FeAsO4 in Pc
functional: r2SCAN+U
magnetic moment: 0.00 μB per formula unit

CaMg3O4 in Imm2, #44
functional: r2SCAN
total magnetic moment: 0.00 μB per formula unit

AsAuSi in R-3, #148
functional: HSE06+D3
magnetic moment: 0.00 μB per formula unit

cubic perovskite lanthanum gallate
functional: HSE06
net magnetic moment: 0.00 μB per formula unit

CsBaF3 in R3c
functional: r2SCAN0
net moment per formula unit: 0.00 μB

Nb5MoGeSb in Pmm2
functional: r2SCAN
total magnetic moment: 0.00 μB/formula unit

CdMnCl4 in C2/m
functional: LDA
remark: another spin order may be lower
total spin moment: 5.00 μB/formula unit

Au2Cu2Pd in I4/mmm, #139
functional: r2SCAN
net moment: 0.00 μB/formula unit

V3Sb2Se3 in P-62m
functional: AM05
remark: another spin order may be lower
net magnetic moment: 3.42 μB/formula unit

MnSc2Se2S2 in Cm
functional: r2SCAN
total spin moment per formula unit: 0.00 μB

Ni2MoO6 in P-1
functional: r2SCAN+U
remark: the magnetic order is undecided
total magnetic moment: 4.00 μB per formula unit

ZnSiO3 in Cmme
functional: HSE06
M_tot per f.u.: 0.00 μB